Computed values

Ag3 K1 Rb2 Sb2 (space group R-3m) was studied in WC (remark: doubtful: it includes the strain energy of another functional's geometry), where its energy of mixing from K3Ag3Sb2 and Rb3Ag3Sb2 in the R-3m structure equals 16.63 meV/atom.